Computed values

r2SCAN+rVV10 run on AgPb5Cl12 (space group No. 12) finished: shortest Ag–Cl bond length = 2.49 Å, shortest Pb–Cl bond length = 2.77 Å